Computed values

[r²SCAN+rVV10] Bi₃O₄HS in Cmc2₁: unit-cell volume (Z = 4) = 546.8 Å³
[WC] SnAlCuSe₄ in Imma: unit-cell volume (28 atoms) = 616.5 Å³
[LDA] AuTa₄ in I4/m: unit-cell volume (10 atoms) = 170.3 Å³
[SCAN+rVV10] SrRbSb in P6₃/mmc: unit-cell volume = 219.0 Å³, number of formula units Z = 2, volume per atom = 36.49 Å³